ThCr2Si2-type Co₂RbSe₂ by r2SCAN -> unit-cell volume (Z = 2) 219.2 Å³
VRuO3 (R3c) by PBEsol -> unit-cell volume (hexagonal axes, 30 atoms) 290.5 Å³
CaZrF6 (Cmme) by r2SCAN -> unit-cell volume 409.3 Å³, number of formula units Z 4
Be3CoS4 (Pmn21) by r2SCAN -> unit-cell volume 247.4 Å³, number of atoms in the cell 16
YCo2Ni3Si3 (Cmcm) by r2SCAN -> unit-cell volume (Z = 4) 483.5 Å³
TbMnCoSi2 (I-4m2) by PET-OMat-S (machine-learned potential) -> unit-cell volume (10 atoms) 153.2 Å³, volume per atom 15.32 Å³
Ni₄Zr₂HfAs₄ (Pm, #6) by PBEsol -> unit-cell volume 172.7 Å³, number of formula units Z 1
CuNdO₃ (Pbcm, #57) by r2SCAN -> unit-cell volume 265.6 Å³, number of formula units Z 4
CdMgGe₂O₄ (P4mm, #99) by LDA -> unit-cell volume (8 atoms) 97.19 Å³, volume per atom 12.15 Å³
ZnIn2Se4 (P-42m) by PET-OMat-S (machine-learned potential) -> unit-cell volume 198.6 Å³, number of atoms in the cell 7
NiPd₂Pt₂Fe₄ (C2/m, #12) by PET-OMat-S (machine-learned potential) -> unit-cell volume (18 atoms) 244.5 Å³
Nb₂PbSrO₈ (C2/m, #12) by SevenNet-0 (machine-learned potential) -> unit-cell volume 432.2 Å³, number of formula units Z 2, volume per atom 18.01 Å³
half-Heusler PbAuHo by r2SCAN -> unit-cell volume 321.8 Å³, number of formula units Z 4
PtZrH (P4/nmm, #129) by r2SCAN -> unit-cell volume 79.98 Å³, number of atoms in the cell 6, volume per atom 13.33 Å³
Hf3SnO8 (I-42m) by MACE-MPA-0+D3(BJ) (machine-learned potential) -> unit-cell volume (24 atoms) 269.6 Å³
AlCoAg₂ (Fm3̄m, #225) by PBE -> unit-cell volume (16 atoms) 243.3 Å³, volume per atom 15.21 Å³
NiLaBN (P4/nmm, #129) by PBE -> unit-cell volume (8 atoms) 105.8 Å³
Hg₂TlLi₃Te₄ (I4̄m2, #119) by r2SCAN -> unit-cell volume (Z = 2) 587.0 Å³
ZnLuKTe₃ (Cmcm, #63) by r²SCAN+rVV10 -> unit-cell volume 757.2 Å³, number of formula units Z 4
Pb₂SBr₂ (R3̄m, #166) by r²SCAN+rVV10 -> unit-cell volume (hexagonal axes, Z = 3) 468.6 Å³, volume per atom 31.24 Å³
ordered AlP₀.₅As₀.₅ (R3m, #160) by PBEsol -> unit-cell volume (hexagonal axes) 259.9 Å³, number of atoms in the cell 12, volume per atom 21.66 Å³
CoNiGe2 (P21) by PBEsol -> unit-cell volume (Z = 2) 97.82 Å³
Zn₃Pd₄Mn (Pmmm, #47) by PBEsol -> unit-cell volume 110.9 Å³, number of atoms in the cell 8
iodine trifluoride (Cmc2₁, #36) by r²SCAN+D3(BJ) (remark: doubtful) -> unit-cell volume 276.6 Å³, number of atoms in the cell 16, volume per atom 17.29 Å³